| compound | symmetry | method | result |
|---|---|---|---|
| CaYCu4 intermetallic | F-43m, cubic | rSCAN | unit cell volume 406.6 Å³; number of formula units Z 4 |
| zinc-blende AlAs | F-43m | AM05 | unit cell volume (Z = 4) 183.4 Å³ |
| Ca3BeF8 (calcium beryllium fluoride) | Cmmm, orthorhombic | PET-MAD-S 1.6 (machine-learned potential) | unit cell volume 292.6 Å³; number of formula units Z 2 |
| B2 RhAl | Pm-3m | LAK | unit cell volume (Z = 1) 27.19 Å³; volume per atom 13.59 Å³ |
| K6IBr3Cl2 | C2/m, monoclinic | r²SCAN+rVV10 | unit cell volume (24 atoms) 833.5 Å³; volume per atom 34.73 Å³ |
| Ca4PdZn3 intermetallic | Pmm2, orthorhombic | r2SCAN | unit cell volume (8 atoms) 203.5 Å³ |
| CuNiSi4 (copper nickel silicide) | R-3m, rhombohedral | HISS | unit cell volume (hexagonal axes) 246.5 Å³; number of atoms in the cell 18 |
| Ti3Nb3Ta2C6 | Pm | r2SCAN | unit cell volume (14 atoms) 169.4 Å³ |